First-principles data

HSE06 with independent particles run on GaSiO3 (P-31m) finished: HSE06 Abbe number = 45.6, electronic dielectric constant ε_∞ (HSE06, IPA) = 3.08, HSE06 absorption coefficient at 248 nm = 0 per μm